Calculated properties

Q: What does r2SCAN+rVV10 give for iron (110) in contact with Co2Si-structured dinickel silicide (100)?
A: The interfacial work of separation is 4.13 J/m^2, the work of adhesion (capped at twice the metal surface energy) is 4.13 J/m^2, the Young's contact angle is 63 ° and the metal–substrate distance is 1.84 Å.

Q: What does r2SCAN+rVV10 give for hexagonal tantalum disilicide (10-10) covered by cubic tantalum carbide (100)?
A: The interfacial work of separation is 2.81 J/m^2, the d_min (film–substrate) is 1.97 Å and the Φ(film) − Φ(substrate) is -0.07 eV.

Task: estimate the r2SCAN+rVV10 result for cubic yttrium dititanate (110) covered by cubic potassium tantalate (110).
Answer: interfacial work of separation 1.30 J/m^2, d_min (film–substrate) 1.83 Å and interface dipole potential 0.668 eV

Q: What does r2SCAN+rVV10 give for tetragonal Ag2BaGeS4 (100) covered by orthorhombic La3TaO7 (110)?
A: The interfacial work of separation is 0.92 J/m^2, the d_min (film–substrate) is 2.35 Å and the interface dipole potential is -1.57 eV.